Calculated properties

crystal  space group  method  total magnetic moment per atom [μ_B/atom]
V2Pt9Au  P4/mmm  DFT-r2SCAN  0.0